DFT results

| formula | space group | system | method | remark | result |
|---|---|---|---|---|---|
| Mo4 O15 Y2 | P2_1/c, No. 14 | T = 300 K | r²SCAN | - | cubic force at classical thermal amplitudes (% of harmonic) 14 |
| thorium nitride bromide | P4/nmm, No. 129 | Br interstitial (Br_{i}) | r2SCAN+rVV10 with HSE06 band edges | - | no-phonon line energy for electron trapping by the defect in charge state 0 2.94 eV; Franck–Condon shift for electron capture at charge 0 0.90 eV; mean phonon energy E_ph for capture of an electron by the 0 charge state 23 meV; classical CC-diagram barrier to nonradiative electron trapping by a defect of charge 0 1.16 eV; vertical emission energy for radiative electron capture by the 0 state 2.04 eV; emission bandwidth at 300 K for electron capture by a center of charge 0 0.52 eV |
| Ni1 Si1 Zr1 | Pnma, No. 62 | n-type carriers | r2SCAN + spin-orbit coupling | The undoped crystal's own electrons and holes change the coefficient by 10 μV/K or more up to 10²¹ per cm³ at 300 K, up to 10²¹ at 600 K and up to 10²¹ at 900 K, and the second set's often at heavier doping and lower temperature too. Those values hang on the overlap, and on giving electrons and holes the same relaxation time. HSE06 gives these bands no gap | thermopower at 900 K for a doping level of 1e+18 cm⁻³ -57 uV/K; thermopower at 900 K for a doping level of 1e+19 cm⁻³ -57 uV/K; thermopower at 900 K for a doping level of 1e+20 cm⁻³ -60 uV/K; thermopower at 900 K for a doping level of 1e+21 cm⁻³ -81 uV/K |
| IrPt2Al3 | I4/mmm | - | r²SCAN | - | unit-cell edge length a 4.031 Å; c-axis lattice parameter 20.91 Å |